Computed values

Q: What does r²SCAN give for tetragonal Sn2Y2Ca [P4/mbm, tetragonal]?
A: The calculated band gap including spin-orbit coupling is 0.00 eV.

Task: estimate the r²SCAN result for rhombohedral Al2Au4AgMn [R-3m, rhombohedral].
Answer: calculated band gap including spin-orbit coupling 0.00 eV

Task: estimate the r²SCAN result for tetragonal SnEu2Sr2F10 [I4/mmm, tetragonal].
Answer: calculated band gap including spin-orbit coupling 0.00 eV

Task: estimate the r²SCAN result for monoclinic Sn7Cu2Sr6 [C2/m, monoclinic].
Answer: calculated band gap including spin-orbit coupling 0.00 eV

Task: estimate the HSE06 result for a chemically disordered alloy of Cu0.5Ag0.5GaO2 [R-3m, rhombohedral].
Answer: calculated band gap including spin-orbit coupling 2.13 eV, smallest vertical energy gap at the Brillouin-zone points calculated 4.30 eV and calculated band gap bowing parameter 0.47 eV

Task: estimate the r²SCAN result for tetragonal In7Ir2Zr [I4/mmm, tetragonal].
Answer: calculated band gap including spin-orbit coupling 0.00 eV

Q: What does r²SCAN give for orthorhombic In4IrSr [Cmcm, orthorhombic]?
A: The calculated band gap including spin-orbit coupling is 0.00 eV.

Q: What does r²SCAN give for Ta2Ru3Pt2 [C2/m]?
A: The calculated band gap including spin-orbit coupling is 0.00 eV.

Task: estimate the r2SCAN+rVV10 result for tetragonal La2Sr4Sb3O2 [I4/mmm, tetragonal].
Answer: calculated band gap including spin-orbit coupling 0.00 eV

Task: estimate the r²SCAN result for tetragonal Co4Yb5Ge10 [P4/mbm, tetragonal].
Answer: calculated band gap including spin-orbit coupling 0.00 eV

Task: estimate the HSE06 result for a chemically disordered alloy of BaGe0.75Si0.25O3 [P2_12_12_1, orthorhombic].
Answer: calculated band gap including spin-orbit coupling 5.57 eV, calculated smallest valence-to-conduction band separation at the same k-point 5.80 eV and calculated band gap bowing parameter 0.81 eV

Q: What does r²SCAN give for tetragonal SnNiPt2 [P4/mmm, tetragonal]?
A: The calculated band gap including spin-orbit coupling is 0.00 eV.

Task: estimate the r²SCAN result for monoclinic Ag5TeSe6 [C2/m, monoclinic].
Answer: calculated band gap including spin-orbit coupling 0.00 eV

Task: estimate the r²SCAN result for Au2Ga [P21/m].
Answer: calculated band gap including spin-orbit coupling 0.00 eV

Task: estimate the r²SCAN result for monoclinic Sn2Ga5In4 [P2/m, monoclinic].
Answer: calculated band gap including spin-orbit coupling 0.00 eV

Q: What does HSE06 give for cubic Ra4NaSb3O12 [Im-3m, cubic]?
A: The calculated band gap including spin-orbit coupling is 3.31 eV.

Task: estimate the HSE06 result for VSb3O6(SO4)4 [P1].
Answer: calculated band gap including spin-orbit coupling 3.05 eV

Q: What does r²SCAN give for tetragonal PtPd6Zr [P4/mmm, tetragonal]?
A: The calculated band gap including spin-orbit coupling is 0.00 eV.

Q: What does r2SCAN+rVV10 give for monoclinic InCu2Te3 [Cc, monoclinic]?
A: The calculated band gap including spin-orbit coupling is 0.00 eV.

Task: estimate the r²SCAN result for cubic Mn2TiHf [Fm-3m, cubic].
Answer: calculated band gap including spin-orbit coupling 0.00 eV

Task: estimate the r²SCAN result for monoclinic Sn4Mg2Ca3 [C2/m, monoclinic].
Answer: calculated band gap including spin-orbit coupling 0.00 eV

Q: What does r²SCAN give for NiPdPtZn [I-4m2]?
A: The calculated band gap including spin-orbit coupling is 0.00 eV.

Q: What does r²SCAN give for tetragonal GaTaRh2 [I4/mmm, tetragonal]?
A: The calculated band gap including spin-orbit coupling is 0.00 eV.

Q: What does r²SCAN give for orthorhombic ZnRh5Hf6 [Immm, orthorhombic]?
A: The calculated band gap including spin-orbit coupling is 0.00 eV.

Q: What does r2SCANh give for monoclinic BiSbB6O12 [P2, monoclinic]?
A: The calculated band gap including spin-orbit coupling is 4.77 eV, the crystallographic density D_x is 4.39 g/cm^3 and the energy relative to the most stable decomposition products is 9 meV per atom.

Task: estimate the HSE06 result for cubic In3O4 [Fd-3m, cubic].
Answer: calculated band gap including spin-orbit coupling 0.00 eV

Task: estimate the r²SCAN result for tetragonal Al3Pt4PdY2 [P-4m2, tetragonal].
Answer: calculated band gap including spin-orbit coupling 0.00 eV

Q: What does r2SCAN+rVV10 give for Rb2Pa2USe6 [C2/m]?
A: The calculated band gap including spin-orbit coupling is 0.00 eV.

Q: What does r2SCAN+rVV10 give for Ba2Pt4SnBi3 [P-4m2]?
A: The calculated band gap including spin-orbit coupling is 0.00 eV.